With DFT-r2SCAN, we obtain for neutral antisite Zn on the Hf sublattice (Zn_Hf) in ordered Hf0.5Ti0.5IrCoZn (space group P-4m2, No. 115) (32-atom supercell) an average outward displacement of the defect's nearest neighbors of -0.065 angstrom and a largest displacement magnitude among host-lattice atoms of 0.066 angstrom.
With DFT-PBEsol, we obtain for the neutral Zn vacancy (V_Zn) in GaZn2Y3 (space group P-3m1, No. 164) (36-atom supercell) an average outward displacement of the defect's nearest neighbors of -0.006 angstrom and a largest displacement magnitude among host-lattice atoms of 0.066 angstrom.
Calculations on the neutral Mg vacancy (V_Mg) in Ga2NbMg (space group P4/mmm, No. 123) (32-atom supercell) with DFT-r2SCAN yield an average outward displacement of the defect's nearest neighbors of -0.075 angstrom and a largest displacement magnitude among host-lattice atoms of 0.108 angstrom.